Simulation summary

Ba3ZrHf2O9 [Cmmm] | LDA+U | unit cell volume: 423.6 Å³ | number of atoms in the cell: 30
Mg3Bi2 [C2/m] | PBE | unit cell volume (Z = 2): 285.1 Å³
MgTaPt2 [Fm-3m] | MACE-MPA-0 (machine-learned potential) | unit cell volume: 267.9 Å³ | number of formula units Z: 4
Co3Cu intermetallic [#187] | PBEsol | unit cell volume (Z = 1): 42.38 Å³
NiZnInP [P3m1] | SevenNet-0 (machine-learned potential) | unit cell volume (4 atoms): 71.75 Å³
Bi2MnTe4 (manganese bismuth telluride) [#166] | r²SCAN+rVV10 | unit cell volume (hexagonal axes): 670.9 Å³ | number of formula units Z: 3
BiZnO2F [#99] | r2SCAN | unit cell volume: 72.35 Å³ | number of atoms in the cell: 5
LiSnAs (lithium tin arsenide) [#166] | rev-vdW-DF2 | unit cell volume (hexagonal axes): 405.4 Å³ | number of atoms in the cell: 18
Ga2Al4P3As3 [#156] | PBEsol | unit cell volume (12 atoms): 258.3 Å³
M'-type lutetium orthotantalate | r²SCAN+U | unit cell volume (12 atoms): 142.7 Å³
BaSrSi (barium strontium silicide) [#62] | LDA | unit cell volume (12 atoms): 400.8 Å³
Sc6ReO12 (scandium rhenium oxide) [#148] | r²SCANh | unit cell volume (hexagonal axes, 57 atoms): 640.7 Å³
MgCd5S4TeSe [#8] | r2SCAN | unit cell volume (24 atoms): 648.8 Å³
TiSiO4 (titanium orthosilicate) [#216] | PBEsol+U | unit cell volume: 508.6 Å³ | number of atoms in the cell: 24
CdZn4SSe4 [#160] | Stillinger-Weber (force field) | unit cell volume (hexagonal axes): 693.6 Å³ | number of formula units Z: 3
SrCaCr2O8 (strontium calcium chromium oxide) [#119] | SCAN+rVV10 | unit cell volume (24 atoms): 346.5 Å³
Heusler Ni2TiGa [#225] | B3LYP | unit cell volume (Z = 4): 205.9 Å³
CaTm2O4 (calcium thulium oxide) [#227] | r²SCAN+rVV10 | unit cell volume: 835.0 Å³ | number of atoms in the cell: 56
TiIrF5 (titanium iridium fluoride) [#2] | r²SCAN+U+rVV10 | unit cell volume: 522.1 Å³ | number of formula units Z: 6 | volume per atom: 12.43 Å³
half-Heusler HfPtSn | r2SCAN | unit cell volume (Z = 4): 254.6 Å³
NaLi2InP2 (sodium lithium indium phosphide) [#122] | r2SCAN | unit cell volume (Z = 4): 485.0 Å³ | volume per atom: 20.21 Å³
WRh2Al [P4/mmm] | LDA | unit cell volume: 54.01 Å³ | number of formula units Z: 1
AsNbO4 [Cmc21] | B3LYP | unit cell volume (24 atoms): 325.4 Å³
Rb3K3Cd6As5P [#157] | r2SCAN | unit cell volume (18 atoms): 551.5 Å³
V2Co [I4/mcm] | r2SCAN | unit cell volume: 148.7 Å³ | number of formula units Z: 4
Sc4Pd2In5 intermetallic [#10] | r2SCAN | unit cell volume: 234.7 Å³ | number of atoms in the cell: 11
CuBeGePN4 [#82] | r2SCAN | unit cell volume: 149.6 Å³ | number of atoms in the cell: 16 | volume per atom: 9.350 Å³
Cu3Au-type CrPt3 | r2SCAN | unit cell volume: 59.28 Å³ | number of atoms in the cell: 4
CsInTe2 [C2/c] | r2SCAN | unit cell volume: 2845 Å³ | number of atoms in the cell: 64
LiTlBr2 (lithium thallium bromide) [#63] | HSE06 | unit cell volume: 491.1 Å³ | number of atoms in the cell: 16 | volume per atom: 30.69 Å³
Ba2MnS3 (barium manganese sulfide) [#62] | r²SCAN+rVV10 | unit cell volume: 644.4 Å³ | number of formula units Z: 4
B6P (boron subphosphide) [#166] | r2SCAN | unit cell volume (hexagonal axes): 366.2 Å³ | number of atoms in the cell: 42